orthorhombic Au2HgTl2Bi (space group Fmm2, no. 42) was studied in DFT-r2SCAN, where its unit cell volume (Z = 4) equals 600.2 Å³ and its volume per atom equals 25.01 Å³.

Within MACE-MPA-0 (machine-learned potential), orthorhombic PbGe3S2Se2 (space group Imm2, no. 44) is found to have a volume of the unit cell (Z = 2) of 406.3 Å³.

Ag2S (space group Cmcm) was studied in r²SCAN+rVV10, where its volume of the conventional unit cell equals 232.3 Å³, its number of atoms in the cell equals 12 and its volume per atom equals 19.36 Å³.

tetragonal MoIr3Al2 (space group P4/mmm, no. 123) was studied in r²SCAN+SOC, where its volume of the conventional unit cell (Z = 1) equals 83.08 Å³.

Ti8W17Al7 (space group Fm-3m) was studied in DFT-r2SCAN, where its cell volume (Z = 4) equals 2017 Å³.

Within GFN1-xTB (tight binding), tetragonal ordered InAs0.8Sb0.2 (space group I-4, no. 82) is found to have a cell volume of 585.6 Å³ and a number of atoms in the cell of 20.

Within DFT-r2SCAN, rhombohedral Ba3EuO3Cl3 (space group R3, no. 146) is found to have a volume of the conventional unit cell (hexagonal axes, Z = 3) of 770.4 Å³.

Within r²SCAN+D3(BJ), hexagonal YPd2Zn3 (space group P6/mmm, no. 191) is found to have a cell volume V (Z = 1) of 99.60 Å³.

tetragonal YAlO2S (space group P4mm, no. 99) was studied in LAK, where its unit cell volume equals 74.27 Å³ and its number of atoms in the cell equals 5.

Within DFT-PBEsol, trigonal BeCd2Se2Te (space group P3m1, no. 156) is found to have a unit cell volume (6 atoms) of 155.7 Å³.

Within DFT-HSE06, V8MoW3Ni4 (space group I4/mmm) is found to have a volume of the conventional unit cell (32 atoms) of 418.7 Å³.

spinel MgIn2O4 (space group Fd-3m) was studied in DFT-r2SCAN, where its conventional cell volume equals 715.6 Å³, its number of formula units Z equals 8 and its volume per atom equals 12.78 Å³.

Within DFT-r2SCAN, trigonal K3Nb2V3O14 (space group P31m, no. 157) is found to have a volume of the unit cell of 307.6 Å³ and a number of formula units Z of 1.

Within MACE-MPA-0 (machine-learned potential), Sb3Al2P3As2 (space group Imm2) is found to have a volume of the conventional unit cell of 536.0 Å³ and a number of atoms in the cell of 20.

L10 NiPt was studied in EAM (force field), where its volume of the unit cell (Z = 1) equals 25.21 Å³.

Within optB88-vdW, Cs4Bi2O5 (space group Cm) is found to have a volume of the conventional unit cell of 617.2 Å³ and a number of formula units Z of 2.

Within MACE-MPA-0 (machine-learned potential), WMo3Ni4 (space group P-6m2) is found to have a volume of the conventional unit cell of 106.7 Å³, a number of formula units Z of 1 and a volume per atom of 13.34 Å³.

Within DFT-PBE, Cu3TaSe2S2 (space group Cmm2) is found to have a volume of the unit cell (16 atoms) of 358.6 Å³ and a volume per atom of 22.41 Å³.

hexagonal Hf3Cr3AsP2 (space group P-62m, no. 189) was studied in MACE-MPA-0 (machine-learned potential), where its unit cell volume equals 132.3 Å³ and its number of atoms in the cell equals 9.

Within r²SCAN+rVV10, hexagonal Fe2BP3O12 (space group P6_3/m, no. 176) is found to have a conventional cell volume of 407.9 Å³ and a number of formula units Z of 2.

tetragonal Ir5Rh (space group P4/mmm, no. 123) was studied in SevenNet-l3i5 (machine-learned potential), where its cell volume V (6 atoms) equals 87.15 Å³.

monoclinic BaSI (space group C2/m, no. 12) was studied in DFT-r2SCAN, where its unit-cell volume (Z = 4) equals 446.3 Å³.

trigonal Zn6SeTe5 (space group P3m1, no. 156) was studied in MACE-MPA-0 (machine-learned potential), where its unit-cell volume equals 346.5 Å³, its number of atoms in the cell equals 12 and its volume per atom equals 28.88 Å³.

cubic Se (selenium) (space group Pm-3m, no. 221) was studied in DFT-PBEsol, where its cell volume equals 21.68 Å³ and its number of atoms in the cell equals 1.

monoclinic Sb4Al4P3As5 (space group Cm, no. 8) was studied in DFT-PBEsol, where its conventional cell volume equals 826.0 Å³ and its number of formula units Z equals 2.

orthorhombic V4O9(OH) (space group Aem2, no. 39) was studied in r²SCAN+U, where its volume of the conventional unit cell equals 738.0 Å³, its number of formula units Z equals 4 and its volume per atom equals 12.30 Å³.

cubic YFe3Ni4O12 (space group Im-3, no. 204) was studied in PBE+U, where its volume of the conventional unit cell equals 405.6 Å³ and its number of atoms in the cell equals 40.

SnSi (space group F-43m) was studied in DFT-r2SCAN, where its unit cell volume equals 217.9 Å³ and its number of formula units Z equals 4.

Within DFT-r2SCAN, hexagonal SrCuSb (space group P6_3/mmc, no. 194) is found to have a unit cell volume (6 atoms) of 156.7 Å³.

orthorhombic BiAlO3 (space group Amm2, no. 38) was studied in DFT-r2SCAN, where its conventional cell volume (Z = 2) equals 111.7 Å³.

monoclinic NaV2S4 (space group P2/m, no. 10) was studied in DFT-PBE, where its volume of the conventional unit cell equals 133.4 Å³ and its number of atoms in the cell equals 7.

Zr2Cu2Ag2InAl (space group P-4m2) was studied in DFT-r2SCAN, where its conventional cell volume equals 137.5 Å³, its number of formula units Z equals 1 and its volume per atom equals 17.19 Å³.